Simulation summary

formula & space group & system & functional & surface energy γ [J m⁻²] \\
\hline
Tc$_2$Mo$_2$C$_3$ & P$\bar{6}$m2, no. 187 & (20$\bar{2}$3) surface plane & DFT (r2SCAN) & 3.32 \\